| crystal | symmetry | case | theory | remark | result |
|---|---|---|---|---|---|
| Zn2GeS4 | I-4, no. 82 | - | DFT-r2SCAN | - | crystallographic density Dx 3.81 g/cm3; ΔE vs. competing phases 19 meV per atom; E_coh per atom 3.38 eV per atom |
| SrTe3O8 | P42/m, no. 84 | - | DFT-HSE06 | - | theoretical VBM–CBM gap 3.72 eV |
| VRh4Pt4 | I4/mmm, no. 139 | - | DFT-r2SCAN | - | average volume per atom 14.3 Å³/atom |
| In2Ga2N3As | Pmm2 | on the lattice of In2Al2N3As | DFT-HSE06 | - | theoretical VBM–CBM gap 0.00 eV |
| Ra2SrSe3 | P-3m1 | Se vacancy, site 2d at 1/3 2/3 0.85 | DFT-HSE06 | further charges may be stable | (+2/+1) double donor level above the valence band 1.69 eV; (+2/+1) double donor level below the conduction band 1.27 eV; (+1/0) donor level above the valence band 2.67 eV; (+1/0) donor level below the conduction band 0.29 eV |
| P | R-3m | at 6 GPa | rVV10 | - | minimum optical phonon frequency ω_min at the Γ point (imaginary modes negative) 59.08 1/cm |
| MgCdMnF6 | P-31c | - | r2SCAN+U shifted to the HSE06 gap | - | absorption threshold for vertical transitions at α = 1 μm⁻¹ 5.37 eV; theoretical E_onset − Eg 0.99 eV; absorption threshold for vertical transitions at α = 10 μm⁻¹ 7.71 eV; α_direct at λ = 589 nm 0.00 per μm; ideal solar cell efficiency for a 0.5 μm thick absorber with direct absorption only 0.0 % |
| LaMg16Al12 | R3m, no. 160 | - | DFT-r2SCAN | - | average volume per atom 20.2 Å³/atom |